Zr-Ru-Ir-In compound ZrRuIrIn (I-4m2) by GGA-PBEsol -> unit cell volume 132.7 Å³, number of formula units Z 2
ordered Ca2NCl0.5I0.5 (R-3m) by PET-OMAD-S (machine-learned potential) -> conventional cell volume (hexagonal axes) 485.2 Å³, number of atoms in the cell 24, volume per atom 20.22 Å³
Zr-Ti-Fe-Cu compound Zr2TiFe2Cu (I4/mmm) by LDA -> unit-cell volume 346.1 Å³, number of atoms in the cell 24
AgBS2 (C2/c) by r2SCAN+D3(BJ) (remark: doubtful: it relaxed to a cell whose proportions differ from the given one's by over 8%) -> volume of the unit cell (Z = 4) 295.1 Å³
Sc-Pd-Pt compound Sc2Pd9Pt (P4/mmm) by r²SCAN -> conventional cell volume (Z = 1) 185.4 Å³
Sr2NHF2 (P3m1) by r2SCAN+rVV10 -> volume of the conventional unit cell (Z = 1) 88.74 Å³
LaMg4Ge2 (lanthanum magnesium germanide) (P4_2/mnm) by r²SCAN -> unit cell volume (Z = 2) 311.1 Å³
potassium oxide (Pnma) by PET-OMat-S+D3(BJ) (machine-learned potential) -> unit cell volume (Z = 4) 238.1 Å³, volume per atom 19.84 Å³
CoTeI (P3m1) by r2SCAN+rVV10 -> unit cell volume 78.03 Å³, number of formula units Z 1
Al4PAsSb2 (P3m1) by rSCAN -> unit cell volume 202.9 Å³, number of formula units Z 1, volume per atom 25.36 Å³
FeSb2O6 (P4_2/mnm) by GGA-PBEsol -> conventional cell volume (Z = 2) 208.4 Å³, volume per atom 11.58 Å³
Sr7Cu8FeO16 (Fmm2) by r2SCAN+U -> cell volume V 1664 Å³, number of formula units Z 4
Ra2TeH2 (I4/mmm) by GGA-PBEsol -> unit cell volume 280.0 Å³, number of atoms in the cell 10
K2CdSe2O6 (R-3m) by MACE-MPA-0 (machine-learned potential) -> unit cell volume (hexagonal axes, 33 atoms) 566.2 Å³
NiPdSi (P-62m) by r²SCAN -> cell volume V 111.9 Å³, number of atoms in the cell 9
Sr-Zn-Al-Sn compound Sr2Zn3Al4Sn (P-4m2) by r²SCAN -> conventional cell volume (10 atoms) 216.1 Å³
In2SbAs (P-4m2) by PET-MAD-S 1.6 (machine-learned potential) -> cell volume V 126.2 Å³, number of atoms in the cell 4
AgZn2GaO4 (P2/m) by MACE-MPA-0 (machine-learned potential) -> volume of the conventional unit cell 94.48 Å³, number of atoms in the cell 8
WMoO6 (Cmcm) by GGA-PBEsol -> cell volume V 445.6 Å³, number of formula units Z 4
K-Ga compound KGa6 (Pm-3m) by r²SCAN -> cell volume 214.1 Å³, number of atoms in the cell 7
KErTe2 (potassium erbium telluride) (R-3m) by r2SCAN+rVV10 -> conventional cell volume (hexagonal axes, 12 atoms) 411.0 Å³
antifluorite sodium telluride by PET-OMATPES (a learned potential that was trained on r2SCAN), at its own relaxed structure and not DFT's -> conventional cell volume 383.6 Å³, number of formula units Z 4
Ta-Pd compound TaPd2 (Immm) by OFR2 -> cell volume 91.94 Å³, number of formula units Z 2, volume per atom 15.32 Å³
Mg2Hg3S4Se (I-4m2) by GGA-PBEsol -> conventional cell volume 499.9 Å³, number of formula units Z 2, volume per atom 25.00 Å³